| Formula | Space group | System | Functional | Result |
|---|---|---|---|---|
| La-Zn-Al compound La₂Zn₃Al₅ | P4̄m2 | - | DFT-r2SCAN | DOS at the Fermi level 0.22 per eV per atom |
| Ga₄SnSb₂Te | I4̄ | temperature: 600, bands: hse06, carriers: electrons, doping: 19 | r²SCAN's bands fitted to HSE06's (with spin-orbit coupling) | energy gap Eg of the band structure used, at the HSE06+SOC level 0.52 eV |
| BiPS₄ | Ibca | substitutional F impurity at the S site, site 16f at 0.1 0.11 0.5, in the growth that favours it most | r²SCAN+rVV10 with HSE06 band edges | E_form (EF at midgap) -0.04 eV |
| TaRh2Pt | P4/mmm | - | DFT-r2SCAN | asymmetry parameter of the electric field gradient at Ta 0.00; EFG Vzz (Rh) -3.42 ×10²¹ V/m²; asymmetry parameter of the electric field gradient at Rh 0.32 |
| lanthanum manganese platinum antimonide La₂MnPt₄Sb₃ | P4̄m2 | Mössbauer signal from 121Sb nuclei | DFT-r2SCAN | ⟨δ⟩ relative to InSb 2.19 mm/s |
| MgPb₄Se₄Te | I4mm | - | DFT-r2SCAN | theoretical VBM–CBM gap 0.72 eV |
| strontium magnesium gallium silicide SrMg₂GaSi | I4mm | - | DFT-r2SCAN | stiffness matrix element C11 95.3 GPa; stiffness matrix element C12 29.0 GPa; stiffness matrix element C13 25.2 GPa; stiffness matrix element C33 109 GPa; stiffness matrix element C44 50.5 GPa; stiffness matrix element C66 38.5 GPa |
| indium aluminum gallium phosphide In₆Al₃GaP₁₀ | Pm | -3% biaxial strain in the (100) plane | DFT-HSE06 | theoretical VBM–CBM gap 1.73 eV |